First-principles data

| formula | symmetry | theory | degree of spin polarization of the current [%] |
|---|---|---|---|
| MgV8O20 | #6 | r2SCAN+U+rVV10 | 99 |